Calculated properties

Mg5NiO6 (C2/m) by r2SCAN+U → linear pressure coefficient of Eg 9.7 meV/GPa, calculated band gap volume deformation potential -1.68 eV, calculated volume deformation potential of the minimum direct band gap -1.76 eV, logarithmic derivative of the magnetic moment with respect to volume -0.01, K 174 GPa
Ni3Pd (P6_3/mmc) by r²SCAN → shear elastic modulus 70.5 GPa, modulus of elasticity 189 GPa, Poisson's ratio 0.34, mass per unit volume 9.97 g/cc, universal anisotropy index A^U 0.94
Ca2MgRuO6 (10-1) (P2_1/c), O-terminated, with O beneath by r²SCAN → outward relaxation of surface O atoms relative to the slab center -0.08 angstrom
RaPdTeO6 (P312) by r²SCAN → magnitude of CQ(O) 7.73 MHz, highest ν_NQR(O) 2.16 MHz
pyrite-type MgSe2 (Pa-3), substitutional fluorine on the selenium site by r2SCAN with HSE06 band edges (remark: further charges may be stable) → emission FWHM at 300 K for electron capture in charge state 0 0.36 eV
InAlSe3 (Cmc21), +3% biaxial strain in the (010) plane by r2SCAN+D3(BJ) → V/N 26.5 Å^3/atom
PtTeSe4, sheet by LDA → electron affinity (EA) 4.79 eV
BaMg3GeN4 (Cm) by r²SCAN → square root of the per-axis mean-square displacement (MSD) of Ba at 298 K 0.082 angstrom, square root of the per-axis mean-square displacement (MSD) of Mg at 298 K 0.075 angstrom, square root of the per-axis mean-square displacement (MSD) of Ge at 298 K 0.061 angstrom, square root of the per-axis mean-square displacement (MSD) of N at 298 K 0.075 angstrom
SrPt2Cd4 (P4_2/mnm) by r2SCAN+rVV10 → net magnetization 0.00 Bohr magnetons per atom
La5Mo2O12 (P1) by HSE06 → high-frequency dielectric constant 4.44, index of refraction 2.11, birefringence 0.273, reflectance R (hν < Eg) 0.127, αe 37.6 Å³ per formula unit
Al(SeH)Se (Pma2) by r2SCAN+rVV10 → ΔE_hull 10 meV atom⁻¹, cohesion energy 3.49 eV atom⁻¹, mass per unit volume 3.58 g/cc
bertrandite (Be4Si2O7(OH)2) by BLYP → incompressibility 82 GPa; vs experiment: bulk modulus = 70 GPa (bertrandite, single crystal, isothermal, static compression)